First-principles data

compound; space group; functional; result
KRhP; P4/nmm; r²SCAN+rVV10; "minimum Rh–P interatomic distance 2.33 Å; minimum K–P interatomic distance 3.29 Å"
CuAlGeS4; I-4; r²SCAN; "minimum Ge–S interatomic distance 2.23 Å; minimum Al–S interatomic distance 2.27 Å; minimum Cu–S interatomic distance 2.30 Å"
Ba3Pt2In3; Cmcm; r²SCAN; "minimum Pt–In interatomic distance 2.77 Å; minimum Ba–In interatomic distance 3.40 Å; minimum Ba–Pt interatomic distance 3.42 Å"
La3NiSi2; Pnma; r²SCAN; "minimum Ni–Si interatomic distance 2.51 Å; minimum La–Ni interatomic distance 2.95 Å; minimum La–Si interatomic distance 3.05 Å"
BaPdZnGe2; I-4m2; r²SCAN; "minimum Pd–Ge interatomic distance 2.59 Å; minimum Zn–Ge interatomic distance 2.59 Å; minimum Ba–Ge interatomic distance 3.43 Å"
full-Heusler Ni2TiSn; -; r²SCAN; "minimum Ni–Sn interatomic distance 2.63 Å; minimum Ni–Ti interatomic distance 2.63 Å"
Cu3AsO4; I-42m; r²SCAN; "minimum As–O interatomic distance 1.72 Å; minimum Cu–O interatomic distance 2.08 Å"
Ir2Al8Si; C2/m; r²SCAN; "nearest-neighbour spacing d(Al–Al) 2.42 Å; minimum Al–Si interatomic distance 2.53 Å; minimum Ir–Al interatomic distance 2.53 Å"
Ti6Nb2V; C2/m; r²SCAN; "minimum Ti–V interatomic distance 2.72 Å; minimum Ti–Nb interatomic distance 2.77 Å; nearest-neighbour spacing d(Ti–Ti) 2.79 Å; nearest-neighbour spacing d(Nb–Nb) 2.81 Å"
MgAgAs; F-43m; r²SCAN; "minimum Ag–As interatomic distance 2.72 Å; minimum Mg–As interatomic distance 2.72 Å"
Sr2MgPt3Sb4; P-4m2; r²SCAN; "minimum Pt–Sb interatomic distance 2.66 Å; minimum Mg–Sb interatomic distance 2.81 Å; minimum Sr–Sb interatomic distance 3.52 Å"
K3Pm2AcSe6; C2/m; r²SCAN+rVV10; "minimum Pm–Se interatomic distance 2.97 Å; minimum Ac–Se interatomic distance 3.09 Å; minimum K–Se interatomic distance 3.24 Å"